Simulation summary

cubic BeAl₂S₄ (Fd-3m, No. 227)
functional: r²SCAN
E_form: -1.23 eV/atom

trigonal RbCr(SeO₄)₂ (P-3, No. 147)
functional: r²SCAN
E_form: -1.31 eV/atom

ThSeS (Pnma)
functional: HSE06
E_form: -2.17 eV/atom

orthorhombic Li₄SrN₂ (Pmmm, No. 47)
functional: r²SCAN
E_form: -0.52 eV/atom